First-principles data

sodium persulfate (Na2S2O8) (P-1, no. 2), T = 300 K by DFT-r2SCAN -> frequency below which heat is carried in 100 nm grains (90%) 548 cm-1